Calculated properties

| compound | symmetry | system | theory | remark | result |
|---|---|---|---|---|---|
| Ga2Al2BN5 | No. 44 | - | DFT-PBEsol | - | E_f -0.9 eV per atom |
| SrLa2Rh | No. 194 | - | DFT-r2SCAN | - | magnetic moment per atom 0.1 μB/atom |
| film of ScPd3 on AlN(0001) | - | - | r²SCAN with HSE06 band edges | this method failed its lab check | Schottky barrier Φ_n 2.87 eV; Schottky barrier Φ_p 2.74 eV |
| Cu2Sb2S5 | C2/m | - | r²SCAN+rVV10 | - | centre of gravity of the occupied S 3p states with respect to the Fermi energy -3.15 eV |
| Y4ScAlO9 | No. 14 | - | DFT-r2SCAN | doubtful | directional harmonic mean hole mass ⟨1/m_h*⟩⁻¹ 3.794 m_e |
| Cu7Si | Fm-3m | -1% uniaxial strain along [110] | GFN1-xTB (tight binding) | without LO-TO splitting | maximum zone-center phonon frequency (no LO-TO splitting) 172 1/cm |
| Mg2CrNb2O8 | No. 15 | - | r²SCAN with spin–orbit coupling | - | μ_orb of Cr (spins ∥ b) -0.030 μB |
| Ge12Te88 glass | - | - | r²SCAN+rVV10 | a learned potential made the glass; its conductivities tend to be high | minimum thermal conductivity at 300 K (Cahill-Pohl model) 0.23 W/(m K); high-temperature limit of the Cahill-Pohl minimum thermal conductivity 0.23 W/(m K); longitudinal elastic wave speed 2.15 km/s; shear wave velocity 1.15 km/s |